First-principles data

r2SCAN gives BaInGa3 (I-4m2, #119) a volume of the conventional unit cell (Z = 2) of 242.0 Å³. r2SCAN predicts that ZrGaAl2 (I4/mmm, #139) has a volume of the conventional unit cell of 139.4 Å³ and a number of atoms in the cell of 8. HSE06 predicts that PdAu2InBi (P3m1, #156) has a volume of the conventional unit cell (Z = 2) of 246.5 Å³ and a volume per atom of 24.65 Å³. r2SCAN predicts that Y2LuScO6 (R3, #146) has a volume of the conventional unit cell (hexagonal axes, 30 atoms) of 439.1 Å³ and a volume per atom of 14.64 Å³. PBEsol predicts that TaSi2C3 (I-4m2, #119) has a volume of the conventional unit cell (Z = 2) of 139.2 Å³ and a volume per atom of 11.60 Å³. r2SCAN predicts that MgCuP (P4/nmm) has a volume of the conventional unit cell (6 atoms) of 89.79 Å³. PBE gives GaAlAs2 (P3m1, #156) a volume of the conventional unit cell (4 atoms) of 95.14 Å³. PBEsol gives Mg4ZnO5 (R-3m, #166) a volume of the conventional unit cell (hexagonal axes) of 282.8 Å³ and a number of formula units Z of 3. PET-OMat-S (machine-learned potential) predicts that WCu4Al3 (P4/mmm) (remark: doubtful: it relaxed to a cell whose proportions differ from the given one's by over 8%) has a volume of the conventional unit cell (Z = 1) of 106.5 Å³. r²SCAN+U+rVV10 predicts that CrVO3(OH) (P21, #4) has a volume of the conventional unit cell of 121.1 Å³ and a number of atoms in the cell of 14. r2SCAN gives CrRhTe2 (P-3m1, #164) a volume of the conventional unit cell of 85.92 Å³ and a number of atoms in the cell of 4. PBEsol predicts that HfTiS4 (P-4m2, #115) has a volume of the conventional unit cell (6 atoms) of 111.9 Å³. r²SCANh predicts that NaAgF4 (I4/mcm, #140) has a volume of the conventional unit cell of 314.4 Å³, a number of formula units Z of 4 and a volume per atom of 13.10 Å³. r2SCAN predicts that VPt12Zn3 (P4/mmm, #123) has a volume of the conventional unit cell of 235.8 Å³, a number of atoms in the cell of 16 and a volume per atom of 14.74 Å³. HSE06+D3 predicts that HgMo2Te4 (P-3m1, #164) has a volume of the conventional unit cell (14 atoms) of 329.7 Å³. HISS predicts that KBaSrLa3Ca6 (I4mm) has a volume of the conventional unit cell (24 atoms) of 1159 Å³. r²SCAN+rVV10 gives Na3Be2Ge3As (Cmcm, #63) a volume of the conventional unit cell of 728.6 Å³, a number of atoms in the cell of 36 and a volume per atom of 20.24 Å³. r²SCAN+rVV10 predicts that Cd2ZnSe3 (Cc) has a volume of the conventional unit cell (Z = 4) of 630.0 Å³. PBEsol predicts that MgHg3O4 (Pm) has a volume of the conventional unit cell (8 atoms) of 127.9 Å³ and a volume per atom of 15.98 Å³. PBEsol predicts that MnNi3Zn4 (P4/mmm) has a volume of the conventional unit cell of 94.70 Å³, a number of atoms in the cell of 8 and a volume per atom of 11.84 Å³. PBEsol gives CdS (cadmium sulfide) (R3m, #160) a volume of the conventional unit cell (hexagonal axes, Z = 9) of 444.6 Å³. r²SCAN+rVV10 gives ZnIn2Se2S2 (C2, #5) a volume of the conventional unit cell of 353.4 Å³ and a number of formula units Z of 2. PBEsol predicts that InGa6As7 (R3, #146) has a volume of the conventional unit cell (hexagonal axes) of 981.4 Å³, a number of formula units Z of 3 and a volume per atom of 23.37 Å³. PET-OMat-S (machine-learned potential) predicts that CdHg3S4 (P-43m) has a volume of the conventional unit cell of 214.1 Å³, a number of atoms in the cell of 8 and a volume per atom of 26.76 Å³.